With r²SCAN+rVV10, we obtain for NiBi2 (space group Pnma, #62) a field gradient Vzz (Ni) of -1.26 ×10²¹ V/m², a field gradient's asymmetry (Ni) of 0.35, a quadrupole coupling size (Ni) of 4.92 MHz and a highest NQR line (Ni) of 2.51 MHz. Calculations on Ti4InC2S (space group P-6m2) with SevenNet-l3i5 (machine-learned potential) yield a lowest optical phonon at the zone centre (negative if imaginary) of 62.31 cm⁻¹.